Calculated properties

According to r²SCAN, YFe₂In (Pmma) has a saturation magnetisation μ_0M_s of 0.70 T and a Fermi-level spin polarization of -21 %.

According to r2SCAN+U, LiTl₂NpCl₆ (P2₁/c) has a saturation magnetisation μ_0M_s of 0.17 T.

At the r2SCAN+U level, Na₂YVF₈ (Cmmm) shows a saturation magnetisation μ_0M_s of 0.14 T.

According to r²SCAN, RbEuP₄O₁₂ (P2₁/c) has a saturation magnetisation μ_0M_s of 0.28 T.